DFT-LDA run on rhombohedral graphite (C) finished: cell volume V (hexagonal axes) = 51.44 Å³, number of atoms in the cell = 6, volume per atom = 8.574 Å³
GGA-PBE run on orthorhombic Ag-In-Sn compound Ag₅InSn₂ in Pmm2, #25 finished: unit cell volume (Z = 1) = 165.3 Å³
r²SCAN run on tetragonal Zr-Pd-In compound ZrPdIn₅ in P4/mmm, #123 finished: unit cell volume = 155.1 Å³, number of formula units Z = 1
GGA-PBE run on trigonal Mn-Co compound MnCo₂ in P3̄m1, #164 finished: cell volume (Z = 1) = 31.12 Å³
r²SCAN run on tetragonal Co-Ru compound CoRu₈ in I4/mmm, #139 finished: unit cell volume = 239.9 Å³, number of formula units Z = 2, volume per atom = 13.33 Å³
GGA-PBE run on tetragonal Nd₂VCrO₆ (neodymium vanadium chromium oxide) in P4/mmm, #123 finished: unit cell volume = 115.2 Å³, number of formula units Z = 1, volume per atom = 11.52 Å³
r²SCAN run on trigonal KNa₂Cl₃ (potassium sodium chloride) in P3̄m1, #164 finished: unit cell volume (6 atoms) = 148.0 Å³
MS-B86bl run on SrPdP in P63/mmc finished: unit cell volume (6 atoms) = 134.6 Å³
GGA-PBEsol run on cubic CeS₂ (cerium sulfide) in Fm3̄m, #225 finished: unit cell volume (12 atoms) = 270.1 Å³, volume per atom = 22.51 Å³
r2SCAN+rVV10 run on monoclinic Mo₂TiSe₃Te₃ in Cm, #8 finished: unit cell volume = 429.3 Å³, number of formula units Z = 2
PBE+D3(BJ) run on trigonal Ca₆As₃Br₂Cl in P31m, #157 finished: volume of the conventional unit cell (Z = 1) = 362.2 Å³
HSE06+D3 run on face-centered cubic Kr finished: unit cell volume (4 atoms) = 222.4 Å³
LAK run on tetragonal MgLa₂SiO₆ in I4/m, #87 finished: conventional cell volume (Z = 2) = 224.9 Å³
rev-vdW-DF2 run on monoclinic Ti₂N₂ICl in P2₁/m, #11 finished: volume of the conventional unit cell = 230.6 Å³, number of formula units Z = 2
GGA-PBE run on monoclinic Ga₃PAs₂ in Cm, #8 finished: unit cell volume = 544.8 Å³, number of formula units Z = 4
r²SCAN run on tetragonal PbCdF₄ (lead cadmium fluoride) in I4₁/amd, #141 finished: unit-cell volume (Z = 4) = 360.2 Å³, volume per atom = 15.01 Å³
r²SCAN run on tetragonal Mg-Ag compound Mg₅Ag₃ in I4/mcm, #140 finished: unit cell volume = 618.9 Å³, number of atoms in the cell = 32
GGA-PBEsol run on tetragonal Ba-Li-Zn compound Ba₅LiZn₄ in P4/mmm, #123 finished: unit cell volume (10 atoms) = 333.0 Å³, volume per atom = 33.30 Å³
r2SCAN+rVV10 run on cubic perovskite CsCdF3 in Pm-3m finished: volume of the conventional unit cell (5 atoms) = 88.10 Å³, volume per atom = 17.62 Å³
vdW-DF2 run on tetragonal Bi₂O₂Se in I4/mmm, #139 finished: unit cell volume (Z = 2) = 208.3 Å³
r²SCAN run on orthorhombic Ag-In-Au compound Ag₁₂InAu₃ in Fmm2, #42 finished: unit cell volume (64 atoms) = 1125 Å³
r²SCAN run on monoclinic ordered Ga₀.₂₅Al₀.₇₅N in Pm, #6 finished: volume of the conventional unit cell = 85.19 Å³, number of atoms in the cell = 8, volume per atom = 10.65 Å³
r²SCAN run on SnGeSi4 in Cm finished: volume of the unit cell = 587.6 Å³, number of atoms in the cell = 24, volume per atom = 24.49 Å³
r²SCAN run on orthorhombic Li₂BeCl₄ (lithium beryllium chloride) in Pnma, #62 finished: unit cell volume (Z = 4) = 527.2 Å³, volume per atom = 18.83 Å³
r2SCAN+SOC run on tetragonal Li-Y-Ag compound LiY₂Ag in P4/mmm, #123 finished: cell volume V = 99.26 Å³, number of formula units Z = 1
PET-OMAD-S (machine-learned potential) run on TiIrGe in F-43m finished: unit cell volume = 204.8 Å³, number of atoms in the cell = 12, volume per atom = 17.06 Å³
GGA-PBE run on wurtzite InSb in P6₃mc, #186 finished: volume of the unit cell = 144.3 Å³, number of atoms in the cell = 4
AM05 run on orthorhombic Pt-Pd-Ag compound PtPdAg₄ in Pmmm, #47 finished: volume of the conventional unit cell (Z = 1) = 95.10 Å³
r2SCAN+rVV10 run on tetragonal CaCuSbH in P4/nmm, #129 finished: volume of the conventional unit cell = 143.7 Å³, number of formula units Z = 2
GGA-PBE run on pyrochlore Lu₂Zr₂O₇ finished: volume of the unit cell = 1146 Å³, number of formula units Z = 8
GGA-PBEsol run on CdCr₂Se₄ spinel finished: unit cell volume = 1217 Å³, number of formula units Z = 8
Stillinger-Weber (force field) run on orthorhombic ordered CdS₀.₈Se₀.₂ in Imm2, #44 finished: unit cell volume (20 atoms) = 507.7 Å³, volume per atom = 25.38 Å³